Computed values

Pb2BO3Br [P321], boron vacancy defect by r2SCAN with HSE06 band edges (remark: further charges may be stable) -> transition level above valence band (+2/+1) 0.57 eV, transition level below conduction band (+2/+1) 3.72 eV, transition level above valence band (+1/-1) 1.19 eV, transition level below conduction band (+1/-1) 3.09 eV, transition level above valence band (-2/-3) 2.23 eV, transition level below conduction band (-2/-3) 2.05 eV
La–Al–O glass (20 at.% La, 20 at.% Al and 60 at.% O), phosphorus at the oxygen position, avg. over sites by r2SCAN meta-GGA (remark: the same calculation in HSE06 failed its lab check; a learned potential made the glass) -> transition level above valence band (+1/0) 2.63 eV, transition level above valence band (0/-1) 1.83 eV, transition level above valence band (+1/-1) 2.23 eV